DFT results

At the HSE06 + spin-orbit coupling level, Ca3Ge2P4 in P21/c, no. 14 shows an undoped thermopower at 900 K with ∇T along the direction of best electrical conduction of -411 μV K⁻¹, a thermoelectric power of the undoped crystal along its second-best conducting axis at 900 K of -192 μV K⁻¹ and a 900 K undoped thermopower along the axis of third-highest σ of 302 μV K⁻¹.
At the DFT-r2SCAN level, La2AuGe2 in C2/m shows a ρ × λ (worst axis) of 88.4 ×10⁻¹⁶ Ω m².
At the r²SCAN+rVV10 level, Ba2GaSnP in P21/m (at 600 K) shows a lattice contribution to the thermal conductivity along a within one grain of size 100 nm of 0.53 W m⁻¹ K⁻¹, a grain-interior phonon thermal conductivity parallel to b at 100 nm grain size of 1.5 W m⁻¹ K⁻¹ and a lattice contribution to the thermal conductivity along c within one grain of size 100 nm of 0.62 W m⁻¹ K⁻¹.
At the DFT-r2SCAN level, Sc2MnAlC in P4/mmm shows a Sc 3d PDOS at E_F (states/eV/Sc atom) of 0.37, a Mn 3d PDOS at E_F (states/eV/Mn atom) of 0.22, an Al 3p PDOS at E_F (states/eV/Al atom) of 0.27 and a C 2p PDOS at E_F (states/eV/C atom) of 0.015.
At the DFT-PBEsol level, NbPd2Al in P4/mmm, no. 123 shows a Debye temperature from elastic constants of 399.5 K.
According to DFT-PBEsol, HfRuTe in F-43m, no. 216 has an E_f of -0.62 eV per atom.
At the DFT-r2SCAN level, CrVO4-type TiPO4 in Cmcm shows a crystallographic density D_x of 3.55 g/cm3, an energy above the lowest-energy combination of other phases of 19 meV per atom and a cohesion energy of 6.02 eV per atom.
At the DFT-PBEsol level, Cd2PbS3 in P63mc shows an atomic volume of 27.6 Å³/atom.
According to DFT-PBEsol, LaCuS2 in P3m1, no. 156 (at p = 3 GPa) has a calculated bandgap energy of 1.39 eV.
At the DFT-r2SCAN level, SrHg4F10 in I4/m, no. 87 shows a mean atoms-in-molecules (AIM) basin volume for Sr of 15.9 Å³, a mean atoms-in-molecules (AIM) basin volume for Hg of 17.4 Å³ and a mean atoms-in-molecules (AIM) basin volume for F of 13.3 Å³.
At the r²SCAN shifted to the HSE06 gap + spin-orbit coupling level, BiAsO4 in I41/a, no. 88 shows an absorption threshold for vertical transitions at α = 1 μm⁻¹ of 4.00 eV, a calculated offset of the absorption onset above the band gap of 0.11 eV, an absorption threshold for vertical transitions at α = 10 μm⁻¹ of 4.28 eV, an α_dir(589 nm) of 0.00 per μm and a photovoltaic efficiency limit of a 0.5 μm film from direct optical transitions of 0.0 %.
According to r²SCAN + spin-orbit coupling, Fe3Ru in Pmmn, no. 59 has a μ_orb of Ru (spins ∥ b) of 0.004 Bohr magnetons.